DFT results

| formula | space group | theory | remark | total magnetic moment [μB per formula unit] |
|---|---|---|---|---|
| tetragonal HfVO4 | P4/mmm | WC | another spin order may be lower | 1.00 |
| honeycomb Na2IrO3 | - | r2SCAN+rVV10 | in its own antiferromagnetic order | 0.00 |
| rutile MoO2 | - | PBEsol+SOC | - | 1.91 |
| tetragonal Al2MoO6 | P42/mnm | PBE0 | - | 0.00 |
| monoclinic Ba(OH)Cl·H2O | P21/m | DFT (r2SCAN) | - | 0.00 |
| BaBeH4 | Pnma | DFT (r2SCAN) | - | 0.00 |
| monoclinic HgSnS3 | P21/m | r2SCAN+rVV10 | - | 0.00 |
| triclinic CoMn2F6 | P-1 | r2SCAN+U | - | 2.00 |
| BiCu24As7S32 | P-42m | HSEsol | - | 0.00 |
| orthorhombic MnRhSi | Ima2 | DFT (r2SCAN) | - | 3.94 |
| brannerite-type CuV2O6 | C2/m | MVS | other calculations of this phase find no net moment | 1.00 |
| orthorhombic Sb2O5 | Ima2 | DFT (r2SCAN) | - | 0.00 |
| Cu2GeTe2 | P-3m1 | DFT (r2SCAN) | - | 0.00 |
| hexagonal Cr2InB | P63/mmc | DFT (PBEsol) | another spin order may be lower | 0.64 |
| LaFeIrSi2 | I-4m2 | DFT (r2SCAN) | - | 0.00 |
| tetragonal Ti3S | P4/nmm | DFT (PBEsol) | - | 0.00 |
| rhombohedral Sr3AsP | R-3 | optB88-vdW | - | 0.00 |
| MnPt2 | Pnma | DFT (LDA) | - | 0.00 |
| tetragonal SmNiRuGe2 | I-4m2 | HSE12 | doubtful: the run may have ended in a false, metastable or unconverged electronic or spin state; another spin order may be lower | 6.03 |
| monoclinic Li2Cr3VO8 | C2/m | DFT (r2SCAN) | another spin order may be lower | 3.00 |
| monoclinic YPaSe4 | P2/c | r2SCAN+rVV10 | - | 0.00 |
| tetragonal MnTa2O6 | P42/mnm | DFT (r2SCAN) | other calculations of this phase find no net moment | 5.00 |
| rhombohedral Ti4C3O | R-3m | DFT (r2SCAN) | - | 0.00 |
| Li4EuYbSn2 | P4/mmm | DFT (r2SCAN) | - | 0.00 |